DFT results

Ba3TiO5 (I4/mcm, tetragonal), (101) facet, half a layer of O termination above O and Ba, from the bulk band edges
functional: r2SCAN
surface ionisation energy: 4.3 eV